Calculated properties

At the r²SCAN+rVV10 level, KAgSe2 in #127 shows a conventional cell volume of 215.5 Å³, a number of formula units Z of 2 and a volume per atom of 26.94 Å³.